DFT results

Formula & Space group & Theory & Remark & Formation energy from the elements [eV per atom] & experiment \\
\hline
orthorhombic LaIrIn$_2$ & No. 63 & r2SCAN & - & -0.7 & - \\
triclinic Ba$_2$LuO$_5$ & No. 1 & r2SCAN & - & -2.7 & - \\
α-mercuric chromate & - & r2SCAN & - & -1.3 & - \\
monoclinic C$_8$H$_4$Cl$_2$S$_8$ & No. 12 & r2SCAN+rVV10 & - & 0.1 & - \\
monoclinic CaGeP$_2$ & No. 15 & r2SCAN & - & -0.7 & - \\
Ba3Y2P4 & Pnnm & r2SCAN & - & -1.4 & - \\
tetragonal CuAg$_3$Zn$_{12}$ & No. 123 & r2SCAN & - & 0.0 & - \\
tetragonal WNi$_4$ & No. 87 & r2SCAN & - & -0.1 & - \\
orthorhombic TaW$_2$Ge & No. 40 & r2SCAN & - & 0.0 & - \\
tetragonal AgCu$_2$PSe$_4$ & No. 121 & PBEsol & - & -0.1 & - \\
rhombohedral CmZnPO & No. 166 & r2SCAN & - & -2.0 & - \\
monoclinic dysprosia & No. 12 & r2SCAN & - & -3.9 & Dy2O3 (Ia-3): formation enthalpy = -1863.6 kJ/mol \\
monoclinic Ba$_2$SrAu$_3$O$_6$ & No. 12 & r2SCAN+D3(BJ)-ATM & - & -1.5 & - \\
tetragonal ScTiGe & No. 129 & LDA & doubtful: it includes the strain energy of another functional's geometry & -0.8 & - \\
monoclinic Y$_6$TeSe$_3$S$_2$ & No. 12 & r2SCAN & - & -2.0 & - \\
cubic Er$_3$GaO & No. 221 & MACE-MPA-0 (machine-learned potential) & - & -1.5 & - \\
rhombohedral Sc$_4$Ir$_2$PdZn & No. 166 & r2SCAN & - & -0.9 & - \\
AlB2-type hafnium diboride & - & HSE06 & - & -1.1 & formation enthalpy = -336.1 kJ/mol (298 K) \\
tetragonal TiNb$_4$O$_5$ & No. 83 & r2SCAN+U & - & -2.4 & - \\
tetragonal MgY$_2$ScAs & No. 123 & LDA & - & -0.4 & - \\
monoclinic Hf$_2$GePtS$_8$ & No. 12 & PBEsol & - & -0.9 & - \\
NbPt3Zn2 & P4/mmm & r2SCAN & - & -0.7 & - \\
orthorhombic zirconium ruthenium phosphide & No. 62 & r2SCAN & - & -1.2 & - \\
triclinic C$_6$H$_5$BrN$_2$ & No. 2 & r2SCAN+D3(BJ) & - & -0.1 & - \\
cubic platinum pernitride & No. 205 & r2SCAN & - & 0.3 & - \\
magnesite (magnesium carbonate) & - & BEEF-vdW, with its ensemble's spread & - & -2.1 & formation enthalpy = -1112.9 kJ/mol (298 K) \\
monoclinic RuPS & No. 14 & r2SCAN+rVV10 & - & -0.7 & - \\
tetragonal SrMg$_2$PtSi & No. 107 & r2SCAN & - & -0.7 & - \\
tetragonal LaAgC & No. 129 & MACE-MPA-0 (machine-learned potential) & - & 0.4 & - \\
tetragonal SrAgAsS$_4$ & No. 82 & HSE06 & - & -0.7 & - \\
orthorhombic V$_6$Cr$_5$Ru & No. 71 & r2SCAN & - & -0.1 & - \\
hexagonal Ti$_3$C$_2$S & No. 194 & r2SCAN & - & -1.3 & - \\